With rev-vdW-DF2, we obtain for ordered Sc2Se1.5Te1.5 (C2/m) a unit cell volume (20 atoms) of 541.8 Å³ and a volume per atom of 27.09 Å³.